Calculated properties

[r2SCAN+rVV10] Zn7BeTe8 (F-43m): volume of the unit cell (64 atoms) = 1753 Å³